We ran DFT (r2SCAN) on tetragonal GaMn₆Rh [P4/mmm, #123] and found that its cell volume V is 114.1 Å³ and its number of atoms in the cell is 8.

When rhombohedral LiNaO₆Ta₂ [R3, #146] is calculated with DFT-LDA, the cell volume V (hexagonal axes) is 328.0 Å³ and the number of atoms in the cell is 30.